DFT results

Crystal & Symmetry & Theory & Result \\
\hline
cubic ZrO$_2$(110)/cubic C(110) interface & - & r²SCAN+rVV10 & d$_{min}$ (film–substrate) 1.47 angstrom \\
lanthanum rhodium gold arsenide (La$_2$Rh$_3$AuAs$_4$) & P$\bar{4}$m2, #115 & DFT (r2SCAN) & lightness in the CIE L*a*b* color space 71; a* (CIELAB colour) -1; colour coordinate b* 0.00; chroma C* 1 \\
gadolinium cobalt silicide (Gd$_2$CoSi$_2$) & C2/m, #12 & DFT (r2SCAN) & principal EFG component V$_{zz}$ at the Co site 4.55 ×10²¹ V/m²; (V$_{xx}$ − V$_{yy}$)/V$_{zz}$ at the Co site 0.94; unsigned quadrupole coupling constant (QCC) of Co 46.3 MHz; highest-frequency Co NQR line 8.97 MHz \\
Cu2Sc2Ge4O13 & P21/m & r²SCAN+U & magnetic moment 0.00 μ_B/atom \\